{"compound": "RbBe2(BO3)F2", "space_group": "R32", "method": "DFT-r2SCAN", "valence-band hole effective mass within the ab plane [m_0]": 2.4}
{"compound": "TlMgGaF6", "space_group": "Imma", "method": "DFT-r2SCAN", "mh* (∥ c) [m_0]": 5.5, "effective hole mass parallel to a [m_0]": 8.6, "effective mass of holes in the b direction [m_0]": 10}